DFT results

Within DFT (r2SCAN), PmBi2 in Pnma is found to have a unit cell volume (Z = 4) of 378.1 Å³.

antiperovskite FeNi3N was studied in DFT (r2SCAN), where its unit cell volume equals 51.90 Å³ and its number of formula units Z equals 1.

ZrCu2Ga in Fm-3m was studied in SCAN+rVV10, where its unit cell volume equals 232.0 Å³, its number of atoms in the cell equals 16 and its volume per atom equals 14.50 Å³.

rhombohedral PbSnS2 in R-3m was studied in r2SCAN+rVV10, where its unit cell volume (hexagonal axes, 12 atoms) equals 302.4 Å³.

Within DFT (r2SCAN), SrAg5Al2 in Immm is found to have a unit cell volume (Z = 2) of 329.1 Å³ and a volume per atom of 20.57 Å³.

B13C2 in R-3m was studied in DFT (r2SCAN), where its unit cell volume (hexagonal axes) equals 333.9 Å³ and its number of atoms in the cell equals 45.

monoclinic AgZnGaS3 in Cm was studied in r2SCAN+rVV10, where its unit cell volume (12 atoms) equals 247.1 Å³.

Within r2SCAN+D3(BJ), beta-GaSe in P63/mmc is found to have a unit cell volume (8 atoms) of 196.3 Å³.

ZrMoSi4 in Cmme was studied in PET-OMAD-S (machine-learned potential), where its unit cell volume equals 353.8 Å³ and its number of atoms in the cell equals 24.

Within DFT (PBEsol), monoclinic CuCd2InS4 in Cm is found to have a unit cell volume of 362.4 Å³, a number of atoms in the cell of 16 and a volume per atom of 22.65 Å³.

monoclinic WPt3Si4 in Pm was studied in DFT (r2SCAN), where its unit cell volume (8 atoms) equals 120.4 Å³.

Within DFT (PBE), monoclinic Li2NiMnO4 in P2/c is found to have a unit cell volume (Z = 2) of 140.2 Å³.